crystal & space group & method & result \\
\hline
KGaTe2 & I-42d & LDA & volume of the unit cell 531.5 Å³; number of formula units Z 4 \\
ordered Cd0.8Zn0.2S & R3m & PBEsol & volume of the unit cell (hexagonal axes, 30 atoms) 706.9 Å³ \\
Ni12AlSi3 & P4/mmm & BEEF-vdW & volume of the unit cell (16 atoms) 176.2 Å³ \\
RbFeTc2O8 & P-3m1 & r2SCAN+U & volume of the unit cell (Z = 1) 210.8 Å³ \\
Ba2Pt2Ge & Fdd2 & PBE & volume of the unit cell (40 atoms) 1062 Å³ \\
Ti8AgAuGa6 & I4/mmm & PBEsol & volume of the unit cell (Z = 2) 491.5 Å³ \\
Hf4CN & I41md & PET-OMat-S (machine-learned potential) & volume of the unit cell 382.3 Å³; number of formula units Z 4 \\
W2ZnC & R-3m & HSEsol+SOC & volume of the unit cell (hexagonal axes, 12 atoms) 153.0 Å³ \\